1. K2GeI2Cl2 (I4/mmm): r²SCAN+rVV10 electron effective mass for density of states calculations 0.77 mₑ, conduction band effective density of states Nc at 300 K 1.7e+19 per cm³, energy separation to the next conduction band 0.00 eV, mh* 0.23 mₑ, valence band DOS mass 0.79 mₑ, Nv at 300 K 1.8e+19 per cm³